Computed values

PSb₃Sc₄ [Cmmm] | HSE06 | unit cell volume: 376.1 Å³ | number of atoms in the cell: 16
Ag₃AuP₂Sb₂Sr₄ [Imm2] | HSE12s | unit cell volume (24 atoms): 626.9 Å³
Sr2MgWO6 [I4/m] | r2SCAN+rVV10 | unit cell volume: 244.8 Å³ | number of formula units Z: 2
BaSnHf2O6 [Fm-3m] | PBEsol | unit cell volume (Z = 4): 565.4 Å³
Nb₂O₅Sn [P2₁/c] | r2SCAN+rVV10 | unit cell volume (32 atoms): 433.3 Å³ | volume per atom: 13.54 Å³
MoNb₂V [C2] | r²SCAN | unit cell volume (8 atoms): 129.9 Å³
O₄TiZr [P2₁/m] | PBEsol | unit cell volume (12 atoms): 223.2 Å³
CaGeNiSn₂ [I4mm] | MACE-MPA-0 (machine-learned potential) | unit cell volume (10 atoms): 225.2 Å³
AlBaCu₂ [R-3m] | r²SCAN | unit cell volume (hexagonal axes, Z = 3): 275.6 Å³
Sr2Ir3CuGa4 [P-4m2] | r²SCAN | unit cell volume: 189.7 Å³ | number of formula units Z: 1
Cu₂FePd₄Pt₂ [Imm2] | EAM (force field) | unit cell volume (Z = 2): 244.7 Å³
InS₂Tl-III | r2SCAN+rVV10 | unit cell volume: 189.6 Å³ | number of atoms in the cell: 8
S₄WZr [P2/m] | r2SCAN+D3(BJ) | unit cell volume: 118.9 Å³ | number of atoms in the cell: 6 | volume per atom: 19.81 Å³
PdSi3As2 [P1] | r²SCAN | unit cell volume (Z = 2): 224.0 Å³ | volume per atom: 18.67 Å³
Co₂MgO₄ [Fd-3m] | PBE | unit cell volume: 544.0 Å³ | number of atoms in the cell: 56
Cd₂Cl₆Ru [C2/m] | r²SCAN | unit cell volume: 438.8 Å³ | number of atoms in the cell: 18 | volume per atom: 24.38 Å³